According to DFT (PBEsol), wurtzite cadmium monoxide has a unit cell volume (4 atoms) of 65.17 Å³. At the DFT (r2SCAN) level, CoCuFeN₄NiSr₂ in #1 shows a unit cell volume (10 atoms) of 146.1 Å³ and a volume per atom of 14.61 Å³. At the DFT (r2SCAN) level, AuCuTi₄ in #123 shows a unit cell volume of 96.54 Å³, a number of formula units Z of 1 and a volume per atom of 16.09 Å³. According to DFT (r2SCAN), BaCaSe₂ in #194 has a unit cell volume of 247.5 Å³ and a number of formula units Z of 2. At the EAM (force field) level, Al₇Co₂Fe₂ in #12 shows a unit cell volume (22 atoms) of 332.9 Å³ and a volume per atom of 15.13 Å³. According to DFT (r2SCAN), Al₃In₃N₂Sb₄ in #156 has a unit cell volume of 302.4 Å³ and a number of formula units Z of 1. At the PET-OMat-S+D3(BJ) (machine-learned potential) level, Cd4HgS4Te in Imm2 shows a unit cell volume of 541.7 Å³ and a number of formula units Z of 2. According to DFT (r2SCAN), Cu₇Li₂NbTe₁₂V₂ in #35 has a unit cell volume (Z = 2) of 1299 Å³. According to DFT (r2SCAN), Cl₁₃Li₄Mg₃Na₃ in #173 has a unit cell volume of 1120 Å³ and a number of formula units Z of 2. According to rVV10, Br₄PbSn in #129 has a unit cell volume of 374.6 Å³ and a number of formula units Z of 2. At the DFT (PBEsol) level, HfMg in P4/nmm shows a unit cell volume of 87.83 Å³ and a number of formula units Z of 2. According to DFT (r2SCAN), InS₄Zr₂ in #10 has a unit cell volume of 180.3 Å³ and a number of atoms in the cell of 7.